(100) rock salt zirconium(III) nitride surface, slab: large; the study of adsorption in HSE06+D4 (starting from r2SCAN's structures); adsorption energy ΔE_O calculated with HSE06+D4: -0.927 eV
(110) B20 RuGe surface (P213); the study of adsorption in HSE06+D4 (starting from r2SCAN's structures); adsorption energy ΔE_O calculated with HSE06+D4: -0.02 eV; adsorption energy ΔE_S calculated with HSE06+D4: -2.46 eV; oxygen adsorption energy minus sulfur adsorption energy using HSE06 with the D4 dispersion correction: 2.442 eV